Simulation summary

formula  case  method  remark  highest stable charge [e]  lowest stable charge [e]
c-BN  S on the N site neighboring a B-site vacancy  HSE06  shallow levels aren't counted  1  -2